First-principles data

Within DFT-r2SCAN, monoclinic ordered PbS₀.₂₅Te₀.₆₂₅Se₀.₁₂₅ in P2/m, #10 is found to have a unit cell volume of 511.7 Å³ and a number of atoms in the cell of 16.
Within DFT-r2SCAN, monoclinic InZn₃AgS₅ in P2₁, #4 is found to have a unit-cell volume (40 atoms) of 858.0 Å³.
tetragonal TaMgN₂ in I4₁/amd, #141 was studied in DFT-r2SCAN, where its cell volume equals 162.6 Å³, its number of atoms in the cell equals 16 and its volume per atom equals 10.16 Å³.
Within DFT-r2SCAN, YZn2Al2 in Fmmm is found to have a unit cell volume (20 atoms) of 362.8 Å³.
cubic Cu₃Pt in Pm3̄m, #221 was studied in DFT-r2SCAN, where its unit cell volume (4 atoms) equals 50.03 Å³ and its volume per atom equals 12.51 Å³.
Within HSEsol+SOC, orthorhombic InPt₃ in Cmmm, #65 is found to have a unit-cell volume (8 atoms) of 126.3 Å³ and a volume per atom of 15.79 Å³.
Within r2SCAN+rVV10, cubic perovskite CaCsCl₃ is found to have a volume of the conventional unit cell (5 atoms) of 154.6 Å³.
Within GFN1-xTB (tight binding), trigonal NbWSSe₃ in P3m1, #156 (remark: doubtful: it relaxed to a cell whose proportions differ from the given one's by over 8%) is found to have a conventional cell volume of 107.0 Å³ and a number of formula units Z of 1.
Within PET-OMat-S (machine-learned potential), tetragonal Mg₂Na₄CS₂ in P4/mmm, #123 is found to have a volume of the unit cell (Z = 1) of 186.7 Å³.
Within DFT-r2SCAN, PrTc4Si2 in Cmmm is found to have a cell volume V (Z = 2) of 237.2 Å³ and a volume per atom of 16.94 Å³.
Within r2SCAN+U+rVV10, W2MoO7 in P1 is found to have a unit cell volume (60 atoms) of 710.4 Å³.
CsCl-type PdCa was studied in SCAN, where its volume of the unit cell (2 atoms) equals 42.67 Å³.
In3AlNP3 in Cm was studied in MACE-MPA-0 (machine-learned potential), where its conventional cell volume equals 342.9 Å³, its number of atoms in the cell equals 16 and its volume per atom equals 21.43 Å³.
eta-InCu₂ in P6₃/mmc, #194 was studied in DFT-PBE, where its unit cell volume (Z = 2) equals 93.24 Å³.
Within DFT-PBEsol, tetragonal TaGeSb in P4/nmm, #129 is found to have a unit-cell volume of 112.2 Å³, a number of atoms in the cell of 6 and a volume per atom of 18.70 Å³.
Within r2SCAN+rVV10, monoclinic LiH₃Se₂O₆ in Pc, #7 is found to have a volume of the unit cell (Z = 2) of 250.6 Å³.
Within SCAN+rVV10, trigonal Pt₃PdS₈ in P3̄m1, #164 is found to have a unit-cell volume (12 atoms) of 224.6 Å³.
monoclinic WNiBiNaO₆ in P2₁, #4 was studied in DFT-HSE06, where its volume of the unit cell equals 235.8 Å³ and its number of formula units Z equals 2.
Within r2SCAN+U+rVV10, CrC2O4·2H2O in I222 is found to have a unit-cell volume (Z = 2) of 303.4 Å³.
rhombohedral GaIn₃SbP₃ in R3m, #160 was studied in DFT-r2SCAN, where its volume of the unit cell (hexagonal axes) equals 634.2 Å³ and its number of formula units Z equals 3.
tetragonal ZnCuYLa in P4mm, #99 was studied in DFT-HSE06, where its unit cell volume equals 96.24 Å³ and its number of atoms in the cell equals 4.
Within r2SCAN+rVV10, Sr2HgO2At2 in C2/m is found to have a unit cell volume of 378.4 Å³, a number of atoms in the cell of 14 and a volume per atom of 27.03 Å³.
Na3PaSe4 in I-43m was studied in r2SCAN+rVV10, where its unit cell volume (64 atoms) equals 1642 Å³.
monoclinic Sn₆Ge₇Pb₃ in Pm, #6 was studied in DFT-r2SCAN, where its unit cell volume equals 492.1 Å³ and its number of atoms in the cell equals 16.
tetragonal GeBiSbS₄ in I4̄m2, #119 was studied in DFT-PBE, where its unit cell volume equals 341.6 Å³ and its number of formula units Z equals 2.
Within SevenNet-l3i5 (machine-learned potential), rhombohedral Cd₂HgBeS₄ in R3m, #160 is found to have a conventional cell volume (hexagonal axes, 24 atoms) of 560.8 Å³ and a volume per atom of 23.37 Å³.
Within rigid-ion Morse (force field), hexagonal SnO₂ in P6₂22, #180 is found to have a unit cell volume of 216.3 Å³ and a number of atoms in the cell of 9.
Within Stillinger-Weber (force field), monoclinic Hg₄SSeTe₂ in Pm, #6 is found to have a unit cell volume of 239.4 Å³ and a number of formula units Z of 1.
Ni2CoF6 in P42/mnm was studied in DFT-r2SCAN, where its cell volume (18 atoms) equals 202.0 Å³.
orthorhombic In₅As₃S₃ in Pmm2, #25 was studied in DFT-HSE06, where its unit cell volume equals 315.9 Å³ and its number of atoms in the cell equals 11.
tetragonal Al₂Co in I4/mmm, #139 was studied in DFT (LDA), where its volume of the conventional unit cell equals 73.47 Å³, its number of formula units Z equals 2 and its volume per atom equals 12.24 Å³.
tetragonal SiGeO₄ in I4̄, #82 was studied in rigid-ion Morse (force field) (remark: doubtful), where its unit-cell volume equals 226.4 Å³, its number of formula units Z equals 2 and its volume per atom equals 18.87 Å³.